Ni$_2$Cu$_3$Pd$_2$ (space group No. 160) by EAM (force field) => Voigt–Reuss–Hill shear modulus 41.48 GPa, polycrystalline Young's modulus (Hill) 113.0 GPa, elastic stiffness constant C$_{11}$ 208.5 GPa, elastic stiffness constant C$_{12}$ 107.9 GPa, elastic stiffness constant C$_{13}$ 90.68 GPa, elastic stiffness constant C$_{33}$ 231.4 GPa
Al$_2$Ag$_2$La (space group No. 139) by MACE-MPA-0 (machine-learned potential) => Voigt–Reuss–Hill shear modulus 25.87 GPa, polycrystalline Young's modulus (Hill) 69.09 GPa, elastic stiffness constant C$_{11}$ 111.5 GPa, elastic stiffness constant C$_{12}$ 41.24 GPa, elastic stiffness constant C$_{13}$ 61.37 GPa, elastic stiffness constant C$_{33}$ 80.52 GPa